crystal	symmetry	method	result
CuMgSr	P4/nmm	r2SCAN meta-GGA	unit-cell volume (6 atoms) 158.1 Å³
CuRuSc₄	P4/mmm	SevenNet-0 (machine-learned potential)	volume of the conventional unit cell 119.5 Å³; number of formula units Z 1
erbium orthophosphate	I4₁/amd	AM05	conventional cell volume (Z = 4) 279.6 Å³
Ni₅MnSe	P4/mmm	r2SCAN meta-GGA	unit-cell volume 86.38 Å³; number of formula units Z 1